Calculated properties

r²SCAN predicts that orthorhombic Al3Ni2La (Cmcm) has a conventional cell volume of 404.2 Å³ and a number of formula units Z of 4.

r2SCAN+rVV10 gives orthorhombic ScHI2 (Immm) a conventional cell volume of 231.4 Å³ and a number of formula units Z of 2.

Stillinger-Weber (force field) predicts that monoclinic Hg2Cd4Se4TeS (Cm) has a conventional cell volume of 677.7 Å³ and a number of atoms in the cell of 24.

r²SCAN gives orthorhombic NiNb6C4 (Cmcm) a conventional cell volume (44 atoms) of 557.0 Å³.

PBE predicts that hexagonal Ni6BGa2 (P-62m) has a conventional cell volume (Z = 1) of 98.87 Å³.

r²SCAN gives tetragonal AlIn3As4 (I-42m) a conventional cell volume of 430.7 Å³ and a number of formula units Z of 2.

r²SCAN gives ZrSiS (P4/nmm) a conventional cell volume of 102.6 Å³ and a number of formula units Z of 2.

LDA predicts that rhombohedral Ni3CoTa2 (R-3m) has a conventional cell volume (hexagonal axes) of 218.0 Å³ and a number of formula units Z of 3.

r2SCAN+rVV10 gives orthorhombic Sc2Te2S (Pbcn) a conventional cell volume (Z = 4) of 526.6 Å³.

r2SCAN+SOC gives ferroelectric lithium tantalate (R3c) a conventional cell volume (hexagonal axes) of 315.0 Å³, a number of formula units Z of 6 and a volume per atom of 10.50 Å³.

PET-OMat-S (machine-learned potential) gives Ru5IrNi3 (P31m) a conventional cell volume of 117.7 Å³ and a number of formula units Z of 1.

HSEsol gives monoclinic SnTlAlHgBr4 (Cm) a conventional cell volume (Z = 2) of 494.2 Å³.

PET-OMat-S (machine-learned potential) predicts that orthorhombic zirconium diarsenide (Pnma) has a conventional cell volume of 231.9 Å³ and a number of atoms in the cell of 12.

PET-OMat-S (machine-learned potential) gives trigonal Cu2NiCo (P3m1) a conventional cell volume of 90.11 Å³ and a number of atoms in the cell of 8.

PBEsol predicts that monoclinic Al3ScZn2O8 (Cm) has a conventional cell volume (28 atoms) of 287.3 Å³.

revPBE+D3 gives trigonal Bi2Ba3TeO9 (P-3c1) a conventional cell volume of 498.9 Å³ and a number of formula units Z of 2.

r²SCAN predicts that Mg4GeSi (P4/mmm) has a conventional cell volume of 128.1 Å³ and a number of formula units Z of 1.

LDA predicts that triclinic IrSBr5 (P-1) has a conventional cell volume of 360.5 Å³ and a number of atoms in the cell of 14.

PET-OMat-S (machine-learned potential) predicts that orthorhombic AlHg2CsTe4 (I222) has a conventional cell volume (Z = 2) of 675.0 Å³.

r2SCANh predicts that monoclinic GdSbO4 (P2/c) has a conventional cell volume (12 atoms) of 154.1 Å³ and a volume per atom of 12.84 Å³.

r²SCAN gives trigonal Al2Pt2LaSc (P-3m1) a conventional cell volume of 121.7 Å³ and a number of formula units Z of 1.

PBE predicts that trigonal SnTlCsF6 (P3m1) has a conventional cell volume (Z = 1) of 194.7 Å³.

PBE gives orthorhombic Al6Re (Cmcm) a conventional cell volume (Z = 4) of 458.7 Å³.

PET-OMat-S (machine-learned potential) gives CoPd3Se6 (R-3) a conventional cell volume (hexagonal axes, 30 atoms) of 604.5 Å³.

PBEsol gives tetragonal SnHfSe4 (I41/a) a conventional cell volume of 573.4 Å³ and a number of atoms in the cell of 24.

r2SCAN+rVV10 predicts that B6As (Pmna) has a conventional cell volume of 265.7 Å³ and a number of atoms in the cell of 28.

HSE06 gives rhombohedral CuGeAsS (R3m) a conventional cell volume (hexagonal axes) of 244.0 Å³, a number of atoms in the cell of 12 and a volume per atom of 20.33 Å³.

HSE06 predicts that orthorhombic GaAlIn3P5 (C2221) has a conventional cell volume of 937.1 Å³ and a number of atoms in the cell of 40.

r²SCAN predicts that tetragonal BiCa (P4/mmm) has a conventional cell volume (Z = 1) of 61.34 Å³ and a volume per atom of 30.67 Å³.

SevenNet-0 (machine-learned potential) predicts that cubic neptunium monophosphide (Fm-3m) has a conventional cell volume of 177.5 Å³, a number of formula units Z of 4 and a volume per atom of 22.19 Å³.

r2SCAN+D3(BJ) predicts that monoclinic Bi2Sb2S3Te3 (Cm) has a conventional cell volume of 584.4 Å³ and a number of atoms in the cell of 20.

r2SCAN+rVV10 predicts that tetragonal Bi3O2S2Cl (I4mm) has a conventional cell volume (Z = 2) of 333.6 Å³ and a volume per atom of 20.85 Å³.